First-principles data

At the r2SCAN level, BaSrRhGe (R3m) (-3% (0001) biaxial strain) shows a lattice constant a of 4.214 Å, a lattice constant c of 26.11 Å, a density of 4.969 g/cm³, a mean distance to the nearest neighbour of 2.847 Å, a shortest distance from Ge to its first shell of neighbours of 2.434 Å and a longest distance from Ge to its first shell of neighbours of 2.434 Å.